| Crystal | Space group | Functional | Result |
|---|---|---|---|
| In6PSb5 | No. 21 | r²SCAN+SOC | volume of the unit cell 802.9 Å³; number of formula units Z 2; volume per atom 33.45 Å³ |
| SrCaSi3 | No. 63 | r2SCAN meta-GGA | unit cell volume (Z = 4) 462.0 Å³ |
| YLuK2F8 | P4/mmm | DFT (PBEsol) | unit cell volume 352.9 Å³; number of atoms in the cell 24; volume per atom 14.71 Å³ |
| P4Se2S3 | No. 15 | r²SCAN+D3(BJ) | volume of the conventional unit cell 847.3 Å³; number of formula units Z 4 |
| BaAg2O2 | No. 141 | r2SCAN meta-GGA | volume of the unit cell 370.8 Å³; number of formula units Z 4 |
| chalcopyrite GaAs0.5P0.5 | No. 122 | r2SCAN meta-GGA | volume of the conventional unit cell (16 atoms) 343.0 Å³ |
| La3IrO6 | No. 14 | HSE06 hybrid DFT | volume of the conventional unit cell (Z = 2) 292.6 Å³ |
| Zr2CN | No. 166 | DFT (PBEsol) | cell volume (hexagonal axes, Z = 3) 147.4 Å³ |
| Cs2Na2OAt2 | No. 139 | PET-MAD-S 1.6+D3(BJ) (machine-learned potential) | cell volume V 512.4 Å³; number of formula units Z 2 |
| Cd4MnFe4Al6S20 | No. 5 | r2SCAN meta-GGA | unit cell volume (70 atoms) 1575 Å³ |
| Mg6As3Bi | No. 166 | DFT (PBEsol) | unit cell volume (hexagonal axes, Z = 3) 746.3 Å³; volume per atom 24.88 Å³ |
| MgAl3 | No. 69 | TM | cell volume V (16 atoms) 272.6 Å³; volume per atom 17.04 Å³ |
| UOsGa5 | No. 123 | MACE-MPA-0 (machine-learned potential) | unit-cell volume (7 atoms) 130.4 Å³ |
| C54 titanium disilicide | - | DFT (PBEsol) | unit cell volume 330.9 Å³; number of formula units Z 8; volume per atom 13.79 Å³ |
| AgCu2Ga | No. 216 | DFT (PBE) | unit-cell volume (16 atoms) 230.1 Å³; volume per atom 14.38 Å³ |
| BaPbSe2 | No. 166 | r2SCAN meta-GGA | cell volume (hexagonal axes, Z = 3) 396.3 Å³ |
| LaCdPb | No. 186 | DFT (PBEsol) | cell volume (6 atoms) 166.2 Å³; volume per atom 27.71 Å³ |
| Co2InAlO6 | No. 193 | r²SCAN+U | volume of the unit cell 209.8 Å³; number of formula units Z 2 |
| W2Mo2S7Se | No. 156 | HSE06+D3(BJ) | cell volume 203.5 Å³; number of atoms in the cell 12 |
| MgHg2N2 | No. 140 | DFT (PBE) | volume of the conventional unit cell (20 atoms) 350.9 Å³; volume per atom 17.55 Å³ |
| SrCu2GaSn | No. 44 | HSE06 hybrid DFT | cell volume (Z = 2) 209.8 Å³; volume per atom 20.98 Å³ |
| Pb4SSe2Te | No. 22 | r2SCAN meta-GGA | conventional cell volume (32 atoms) 968.8 Å³ |
| Hf3ZrC2S2 | No. 156 | r2SCAN meta-GGA | conventional cell volume 120.2 Å³; number of formula units Z 1 |
| Ca3MnIrO6 | No. 167 | PBE+U | unit cell volume (hexagonal axes, 66 atoms) 830.9 Å³ |